strontium carbonate [P2₁/m] by r²SCAN+SOC -> spin splitting of the valence band 0.00 meV, valence-band spin-splitting strength α_v 0.00 eV Å, SOC-induced conduction-band spin splitting 0.00 meV, coefficient α of the linear-in-k spin splitting in the conduction band 0.00 eV Å
As6 H4 Mg7 O24 [P1̄] by r²SCAN+SOC -> spin splitting of the valence band 0.00 meV, valence-band spin-splitting strength α_v 0.00 eV Å, SOC-induced conduction-band spin splitting 0.00 meV, coefficient α of the linear-in-k spin splitting in the conduction band 0.00 eV Å
Cl8 Fr1 In3 [P3̄m1] by r²SCAN+SOC -> spin splitting of the valence band 0.00 meV, valence-band spin-splitting strength α_v 0.00 eV Å, SOC-induced conduction-band spin splitting 0.00 meV, coefficient α of the linear-in-k spin splitting in the conduction band 0.00 eV Å
C₁₀H₁₂O₄ [P2₁/c] by r²SCAN+SOC -> spin splitting of the valence band 0.00 meV, valence-band spin-splitting strength α_v 0.00 eV Å, SOC-induced conduction-band spin splitting 0.00 meV, coefficient α of the linear-in-k spin splitting in the conduction band 0.00 eV Å
F9 Ga2 Tl1 [P321] by r²SCAN+SOC -> spin splitting of the valence band 0.00 meV, valence-band spin-splitting strength α_v 0.06 eV Å, SOC-induced conduction-band spin splitting 0.00 meV
Ba2 H6 Ni1 [Cmce] by r²SCAN+SOC -> spin splitting of the valence band 0.00 meV, valence-band spin-splitting strength α_v 0.00 eV Å, SOC-induced conduction-band spin splitting 0.00 meV, coefficient α of the linear-in-k spin splitting in the conduction band 0.00 eV Å
CdAl4As4S [R3m] by r²SCAN+SOC -> spin splitting of the valence band 0.00 meV, SOC-induced conduction-band spin splitting 0.00 meV
Ba2 Br1 Lu1 S3 [P4/nmm] by r²SCAN+SOC -> spin splitting of the valence band 0.00 meV, valence-band spin-splitting strength α_v 0.00 eV Å, SOC-induced conduction-band spin splitting 0.00 meV, coefficient α of the linear-in-k spin splitting in the conduction band 0.00 eV Å
Ba1 I4 O12 Pd1 [P1] by r²SCAN+SOC -> spin splitting of the valence band 13 meV, valence-band spin-splitting strength α_v 0.10 eV Å, SOC-induced conduction-band spin splitting 97 meV
KMgH3 [Pm-3m] by r²SCAN+SOC -> spin splitting of the valence band 0.00 meV, valence-band spin-splitting strength α_v 0.00 eV Å, SOC-induced conduction-band spin splitting 0.00 meV, coefficient α of the linear-in-k spin splitting in the conduction band 0.00 eV Å
Ag1 Br2 Cs1 [Cmcm] by r²SCAN+SOC -> spin splitting of the valence band 0.00 meV, valence-band spin-splitting strength α_v 0.00 eV Å, SOC-induced conduction-band spin splitting 0.00 meV, coefficient α of the linear-in-k spin splitting in the conduction band 0.00 eV Å
La2Hf2O5Te2 [I4/mmm] by r²SCAN+SOC -> spin splitting of the valence band 0.00 meV, valence-band spin-splitting strength α_v 0.00 eV Å, SOC-induced conduction-band spin splitting 0.00 meV, coefficient α of the linear-in-k spin splitting in the conduction band 0.00 eV Å
C11H11NO3S2 [P-1] by r²SCAN+SOC -> spin splitting of the valence band 0.00 meV, valence-band spin-splitting strength α_v 0.00 eV Å, SOC-induced conduction-band spin splitting 0.00 meV, coefficient α of the linear-in-k spin splitting in the conduction band 0.00 eV Å
C₁₆H₁₄Cl₂O₃ [P2₁] by r²SCAN+SOC -> spin splitting of the valence band 0.00 meV, SOC-induced conduction-band spin splitting 0.00 meV
BiI2Br [C2/m] by r²SCAN+SOC -> spin splitting of the valence band 0.00 meV, valence-band spin-splitting strength α_v 0.00 eV Å, SOC-induced conduction-band spin splitting 0.00 meV, coefficient α of the linear-in-k spin splitting in the conduction band 0.00 eV Å
B1 O8 Pb4 V1 [P2₁/c] by r²SCAN+SOC -> spin splitting of the valence band 0.00 meV, valence-band spin-splitting strength α_v 0.00 eV Å, SOC-induced conduction-band spin splitting 0.00 meV, coefficient α of the linear-in-k spin splitting in the conduction band 0.00 eV Å
Cu2 In1 S4 V1 [Ama2] by r²SCAN+SOC -> spin splitting of the valence band 0.00 meV, valence-band spin-splitting strength α_v 0.10 eV Å, SOC-induced conduction-band spin splitting 0.00 meV
Cu1 S1 Sc1 Se2 Sn1 [Cmcm] by r²SCAN+SOC -> spin splitting of the valence band 0.00 meV, valence-band spin-splitting strength α_v 0.00 eV Å, SOC-induced conduction-band spin splitting 0.00 meV, coefficient α of the linear-in-k spin splitting in the conduction band 0.00 eV Å
zinc hydroxyfluoride [Pnma] by r²SCAN+SOC -> spin splitting of the valence band 0.00 meV, valence-band spin-splitting strength α_v 0.00 eV Å, SOC-induced conduction-band spin splitting 0.00 meV, coefficient α of the linear-in-k spin splitting in the conduction band 0.00 eV Å